Calculated properties

Sr$_2$Bi$_2$O$_2$S$_3$ [C2/m]
functional: r²SCAN
rms vibrational amplitude of O in the a direction at 298 K: 0.104 Å
square root of the b-axis mean-square displacement of O at 298 K: 0.099 Å
root-mean-square displacement of oxygen along the c axis at 298 K: 0.099 Å
rms vibrational amplitude of S in the a direction at 298 K: 0.113 Å
square root of the b-axis mean-square displacement of S at 298 K: 0.107 Å
root-mean-square displacement of sulfur along the c axis at 298 K: 0.149 Å

ZnAlON [Pca21]
functional: r²SCAN
rms vibrational amplitude of Zn in the a direction at 298 K: 0.076 Å
square root of the b-axis mean-square displacement of Zn at 298 K: 0.069 Å
root-mean-square displacement of zinc along the c axis at 298 K: 0.080 Å
rms vibrational amplitude of Al in the a direction at 298 K: 0.059 Å
square root of the b-axis mean-square displacement of Al at 298 K: 0.061 Å
root-mean-square displacement of aluminum along the c axis at 298 K: 0.061 Å

Ag$_3$Mn$_3$TiS$_8$ [R$\bar{3}$m]
functional: r²SCAN
root-mean-square displacement of silver along the c axis at 298 K: 0.120 Å
root-mean-square displacement of silver perpendicular to the c axis at 298 K: 0.165 Å
root-mean-square displacement of manganese along the c axis at 298 K: 0.120 Å
root-mean-square displacement of manganese perpendicular to the c axis at 298 K: 0.098 Å
root-mean-square displacement of titanium along the c axis at 298 K: 0.232 Å
root-mean-square displacement of titanium perpendicular to the c axis at 298 K: 0.137 Å

FeAsP [P21/c]
functional: r²SCAN
rms vibrational amplitude of P in the a direction at 298 K: 0.062 Å
square root of the b-axis mean-square displacement of P at 298 K: 0.058 Å
root-mean-square displacement of phosphorus along the c axis at 298 K: 0.057 Å